Calculated properties

Within r2SCAN + SOC, Sr6Cu(CN2)2N3 (space group P21/c, No. 14) (remark: The undoped crystal's own electrons and holes change the coefficient by 10 μV/K or more up to 10¹⁸ per cm³ at 900 K, and the second set's often at heavier doping and lower temperature too. Those values hang on the gap, and on giving electrons and holes the same relaxation time. r2SCAN usually makes a gap too narrow. HSE06 gives these bands a gap of 2.31 eV; The holes are so heavy that they may hop rather than move in bands, which the calculation assumes) is found to have a thermoelectric power of the undoped crystal along its lowest-resistivity direction at 900 K of -726 μV/K, a Seebeck coefficient S of the undoped material at 900 K along the axis of second-highest conductivity of -886 μV/K and a 900 K undoped thermopower along the axis of third-highest σ of -915 μV/K. MgCuIn2 (space group Cmcm, No. 63) was studied in r²SCAN, where its K0 equals 67 GPa. HfMoN (space group P4/nmm, No. 129) was studied in PBEsol+DMFT at 600 K, where its magnetic-ion contribution to the states at the poorer edge of the DMFT gap (0 if there is no gap or a wide band sets it) equals 0.00 %. Al2InAs3 (space group Cmc21, No. 36) (+1.5% uniaxial strain parallel to [001]) was studied in r²SCAN, where its volume per atom equals 25 Å³/atom. Within r2SCAN+rVV10, CsRbSnS3 (space group C2/m) is found to have a magnitude of CQ(Rb) of 6.00 MHz, a highest nuclear quadrupole resonance frequency of rubidium of 3.23 MHz, an EFG tensor eigenvalue Vzz for Sn of -14.6 ×10²¹ V/m² and a Sn-site field-gradient asymmetry parameter of 0.90. NiAu (space group P4/nmm, No. 129) (external pressure of 8 GPa) was studied in WC, where its magnetization M equals 0.2 μ_B/atom. Within r2SCAN+U, Cu2MnO4 (space group Fdd2, No. 43) is found to have a largest local spin moment inside an integration sphere of 3.26 Bohr magnetons, a mean spin splitting ⟨ΔEs⟩ of the filled bands (topmost 1 eV) of 0.099 eV, a splitting between spin-up and spin-down bands averaged over the bottom 1 eV of empty states of 0.081 eV and an energy of the most stable non-altermagnetic spin configuration with respect to the most stable altermagnetic one of 3.9 meV per magnetic atom. ZrCuGa5 (space group P4/mmm, No. 123) was studied in r²SCAN, where its Zr 4d PDOS per atom integrated over occupied states equals 3.3, its occupied Zr 4d band centre relative to EF equals -3.04 eV, its Cu 3d PDOS per atom integrated over occupied states equals 9.6, its occupied Cu 3d band centre relative to EF equals -4.43 eV, its Ga 4s PDOS per atom integrated over occupied states equals 1.1 and its occupied Ga 4s band centre relative to EF equals -6.89 eV.